Calculated properties

Within HSE06, Fe2MgO6Y (P1, No. 1) is found to have a maximum magnitude of the atomic-sphere moment μ(Fe) of 3.94 μ_B.